Simulation summary

K₄Rb₂O (#187) by r²SCAN => unit cell volume (Z = 3) 1430 Å³, volume per atom 68.11 Å³